Calculated properties

DFT-HSE06 gives a pair made of Be incorporated on the Si sublattice and vanadium incorporated on the Si sublattice in 4H-carborundum a spin magnetic moment in the 0 charge state of 1 μ_B, a spin magnetic moment in the -1 charge state of 0 μ_B and a spin magnetic moment in the -2 charge state of 1 μ_B.

DFT-HSE06 gives a nearest-neighbor As_Si–O_i pair in diamond cubic elemental silicon (Fd-3m, #227) a spin magnetic moment in the +1 charge state of 0 μ_B.